At the PET-OMat-S (machine-learned potential) level, CNNb2Ti2 (Pm, No. 6) shows a conventional cell volume of 80.17 Å³ and a number of atoms in the cell of 6.

At the DFT-LDA level, SSeTi (P3m1, No. 156) shows a volume of the conventional unit cell (3 atoms) of 56.36 Å³.

According to SevenNet-l3i5 (machine-learned potential), F6PdSr (R-3, No. 148) has a cell volume (hexagonal axes, Z = 3) of 384.4 Å³ and a volume per atom of 16.02 Å³.

At the DFT (PBEsol) level, BCaPd3 (Pm-3m, No. 221) shows a volume of the conventional unit cell (Z = 1) of 76.25 Å³.

At the DFT (r2SCAN) level, GaLiSe4Sn (Aem2, No. 39) shows a unit cell volume of 743.7 Å³, a number of atoms in the cell of 28 and a volume per atom of 26.56 Å³.

At the hybrid DFT (HSE06) level, Bi2SeTe2 (P21/m, No. 11) shows a cell volume (Z = 2) of 336.8 Å³.

According to DFT (r2SCAN), Si3Tc5 (P4/mmm, No. 123) has a cell volume (8 atoms) of 104.6 Å³.

According to DFT (PBEsol), BaHfLi2SSe3 (Cm, No. 8) has a unit cell volume of 405.9 Å³ and a number of formula units Z of 2.

At the DFT (PBEsol) level, Y4Sc5Zr2Rh9B16 (P6/mmm) shows a volume of the unit cell of 446.0 Å³, a number of formula units Z of 1 and a volume per atom of 12.39 Å³.

At the DFT (r2SCAN) level, Zr4CdZn2 (Cmmm) shows a cell volume of 276.8 Å³ and a number of formula units Z of 2.

At the DFT (PBEsol) level, TiFePb2O6 (Fm-3m) (remark: doubtful) shows a volume of the unit cell of 454.3 Å³, a number of atoms in the cell of 40 and a volume per atom of 11.36 Å³.

According to r2SCAN+U, Rb2LiCoF6 (P-3m1) has a unit cell volume of 145.2 Å³, a number of atoms in the cell of 10 and a volume per atom of 14.52 Å³.

At the PET-OMat (a learned potential that was trained on PBE), at its own relaxed structure and not DFT's level, Rh2SnTi (I4/mmm, No. 139) shows a unit-cell volume (Z = 2) of 126.8 Å³ and a volume per atom of 15.85 Å³.

According to DFT (r2SCAN), CoCrPt2 (I4/mmm, No. 139) (remark: not the ground state) has a unit cell volume (8 atoms) of 110.5 Å³.

At the hybrid DFT (HSE06) level, PdAgO2 (P2/m) shows a unit-cell volume of 105.5 Å³, a number of formula units Z of 2 and a volume per atom of 13.19 Å³.

According to DFT (r2SCAN), NiSi2Ti (Cmcm, No. 63) has a cell volume (16 atoms) of 216.6 Å³.

According to LDA+U, half-Heusler lanthanum platinum bismuthide has a cell volume V of 317.3 Å³ and a number of formula units Z of 4.

According to DFT (PBE), ZrSi2Nb2N5 (R3m) has a conventional cell volume (hexagonal axes, 30 atoms) of 302.7 Å³.

At the hybrid DFT (HSE06) level, Au3Cu2 (C2/m, No. 12) shows a cell volume V (10 atoms) of 155.1 Å³.

At the DFT (r2SCAN) level, Ni2Sn2Sr (I4/mmm, No. 139) shows a volume of the unit cell of 215.2 Å³ and a number of formula units Z of 2.

According to r2SCAN+rVV10, BBr4Na (P21/m, No. 11) has a cell volume (12 atoms) of 342.5 Å³.

At the DFT (r2SCAN) level, Ta3NbAl12 (Im-3m) shows a volume of the conventional unit cell of 500.5 Å³ and a number of formula units Z of 2.

At the DFT (PBE) level, osmium digermanide (C2/m, No. 12) shows a cell volume of 193.2 Å³ and a number of atoms in the cell of 12.

At the r2SCAN+rVV10 level, Ba2CoKN (P4/mmm, No. 123) shows a unit cell volume of 130.0 Å³ and a number of atoms in the cell of 5.